DFT results

## MnCoNi₂ in Pmmm
PET-OMat-S (machine-learned potential) results
unit cell volume: 45.47 Å³
number of atoms in the cell: 4

## tungsten diboride in Pmmn
r2SCAN results
unit cell volume (6 atoms): 57.12 Å³

## La₁₂InSi₅ in Immm
r2SCAN results
cell volume V (Z = 2): 1110 Å³

## Mg4Nb2O9 in P3
MACE-MPA-0 (machine-learned potential) results
unit cell volume: 342.0 Å³
number of atoms in the cell: 30
volume per atom: 11.40 Å³

## AuSiAs in R3m
PET-OMAD-S (machine-learned potential) results
unit-cell volume (hexagonal axes, 9 atoms): 199.6 Å³

## NiAs-type aluminium arsenide in P6₃/mmc
r2SCAN results
unit cell volume: 72.28 Å³
number of formula units Z: 2

## LaBiFe₂O₆ in R32
MACE-MPA-0 (machine-learned potential) results
cell volume V (hexagonal axes, Z = 3): 375.0 Å³

## Zr₆AlCrO₂ in Amm2
PBEsol results
cell volume V: 327.9 Å³
number of formula units Z: 2

## La4Pt2Au in I41/amd
r2SCAN results
unit cell volume: 861.6 Å³
number of formula units Z: 4
volume per atom: 30.77 Å³

## nickel(II) chromite in Imma
r2SCAN+U results
unit-cell volume (28 atoms): 289.0 Å³

## TaV₂C₂ in Immm
r2SCAN results
unit cell volume: 113.6 Å³
number of formula units Z: 2

## La₂MnNi₃Sb₄ in P-4m2
r2SCAN results
conventional cell volume (10 atoms): 210.5 Å³